Simulation summary

## H|Si2Ge1|H at −2.8% strain with 8×10¹² holes per cm²
LDA (charged gate) results
electric-field-induced band gap shift: -88 meV